With r2SCAN+SOC, we obtain for hole carriers in AuSbO3 (C2/m, No. 12) (remark: The undoped crystal's own electrons and holes change the coefficient by 10 μV/K or more up to 10²⁰ per cm³ at 300 K, up to 10²⁰ at 600 K and up to 10²¹ at 900 K, and the second set's often at heavier doping and lower temperature too. Those values, of which some even have their sign reversed, hang on the overlap, and on giving electrons and holes the same relaxation time. r2SCAN can close a real gap. HSE06 gives these bands a gap of 0.44 eV) a Seebeck coefficient at 600 K (doping 1e+18 per cm³) of -25 μV/K, a Seebeck coefficient at 600 K (doping 1e+19 per cm³) of -20 μV/K, a Seebeck coefficient at 600 K (doping 1e+20 per cm³) of 27 μV/K and a Seebeck coefficient at 600 K (doping 1e+21 per cm³) of 70 μV/K.
With HSE06+SOC, we obtain for holes in Na3GaF6 (P21/c) (remark: The holes are so heavy that they may hop rather than move in bands, which the calculation assumes) a Seebeck coefficient at 600 K (doping 1e+18 per cm³) of 913 μV/K, a Seebeck coefficient at 600 K (doping 1e+19 per cm³) of 715 μV/K, a Seebeck coefficient at 600 K (doping 1e+20 per cm³) of 517 μV/K and a Seebeck coefficient at 600 K (doping 1e+21 per cm³) of 319 μV/K.
Calculations on negative charge carriers (e⁻) in ZnC2O4N4H6 (Pc, No. 7) with r2SCAN+SOC yield a Seebeck coefficient at 600 K (doping 1e+18 per cm³) of -683 μV/K, a Seebeck coefficient at 600 K (doping 1e+19 per cm³) of -485 μV/K, a Seebeck coefficient at 600 K (doping 1e+20 per cm³) of -289 μV/K and a Seebeck coefficient at 600 K (doping 1e+21 per cm³) of -113 μV/K.
Calculations on negative charge carriers (e⁻) in ordered Ba0.75Sr0.25O (Cmmm, No. 65) with r2SCAN+SOC yield a Seebeck coefficient at 600 K (doping 1e+18 per cm³) of -594 μV/K, a Seebeck coefficient at 600 K (doping 1e+19 per cm³) of -398 μV/K, a Seebeck coefficient at 600 K (doping 1e+20 per cm³) of -213 μV/K and a Seebeck coefficient at 600 K (doping 1e+21 per cm³) of -72 μV/K.